First-principles data

Within r2SCAN+rVV10, monoclinic ZrTeSeS (P2$_1$/m) is found to have a ⟨ω$_{ph}$⟩ of 166 cm-1, a Debye temperature θ$_D$ from the average phonon frequency of 318 K, a largest phonon band gap of 0 cm-1, a ZPE of 30.9 meV per atom and a c$_v$ at 298 K of 0.284 J g⁻¹ K⁻¹.
tetragonal Sm$_2$Re$_3$Si$_5$ (P4/mnc) was studied in r²SCAN, where its average QTAIM charge of Sm equals 1.52 e, its average QTAIM charge of Re equals -0.78 e and its average QTAIM charge of Si equals -0.14 e.
Within r²SCAN, monoclinic CrP$_2$O$_8$ (C2/c) (at 300 K) is found to have a median group velocity v$_g$ of the heat carriers in the most thermally resistive direction of 2.1 km s⁻¹ and a median lifetime of the phonons responsible for heat conduction along the hardest heat-flow direction of 6.9 ps.
Within HSE, pyrochlore Cu$_2$Hg$_2$SF$_6$ is found to have a theoretical energy gap of 2.61 eV.
Within r²SCAN, monoclinic Sc$_4$Ta$_2$C$_3$S$_3$ (C2/c) is found to have a principal component of the electric field gradient at the tantalum site of 14.4 ×10²¹ V/m², a quadrupole asymmetry parameter for tantalum of 0.29, an absolute value of eQV_zz/h at the tantalum nucleus of 1105 MHz and a maximum tantalum nuclear quadrupole resonance (NQR) frequency of 235 MHz.
rhombohedral MnSi(BO$_3$)$_2$ (R-3) (at 300 K) was studied in r2SCAN+U, where its third-order anharmonic force in classically sampled thermal configurations as a percent of the harmonic force equals 11, its 4ph percentage of the scattering rate of heat-carrying modes equals 5 and its wave-like tunneling share of κ$_L$ in percent equals 2.
trigonal Lu$_2$Hf$_2$N (P-3m1) (compare: mixture) was studied in LDA against the same mixture relaxed again, where its ΔE$_{LDA}$ vs. competing-phase mixture equals 91 meV per atom.
Within HSE06 + spin-orbit coupling, n-type carriers in rhombohedral potassium beryllium fluoroborate (R-3c) is found to have a peak τ-scaled power factor σS²/τ at 600 K under the constraint abs(S) ≥ 100 μV K⁻¹ of 9.6 ×10¹⁰ W/(m K² s).
Within r²SCAN, Heusler Rh$_2$MnGe is found to have a G of 65 GPa and a Young modulus of 178 GPa.
hexagonal ScRh$_6$Sn$_4$ (P-6m2) was studied in r²SCAN, where its Drude plasma energy ħΩ_p equals 3.04 eV, its Fermi-surface rms average of v$_F$ equals 4.06 ×10⁵ m/s, its ρλ equals 23.1 ×10⁻¹⁶ Ω m², its minimum unscreened plasma frequency equals 2.90 eV, its maximum plasma energy ħω_p equals 3.30 eV and its electrical resistivity times electron mean free path (ρ·λ) for transport along the best axis equals 21.1 ×10⁻¹⁶ Ω m².
Within r2SCAN+rVV10, hexagonal U$_3$ScSb$_5$ (P6$_3$/mcm) is found to have a reflectivity for light of wavelength 450 nm of 49 %, a reflectivity for light of wavelength 550 nm of 52 %, a reflectivity for light of wavelength 633 nm of 51 % and a reflectivity for light of wavelength 650 nm of 51 %.
InSiSe3 (P-31m) was studied in r²SCAN, where its shallow-donor binding energy in the hydrogenic effective-mass approximation equals 19.8 meV, its effective Bohr radius of a hydrogenic donor equals 32.2 angstrom and its effective static dielectric constant seen by a point charge equals 11.5.